Computed values

r²SCAN predicts that the (001) surface of Hf2MoTl (P4/mmm) has a H adsorption energy (r2SCAN) of -0.88 eV, a N adsorption energy (r2SCAN) of -2.98 eV and an E<sub>ads</sub>(H) − E<sub>ads</sub>(N) (r2SCAN) of 2.09 eV.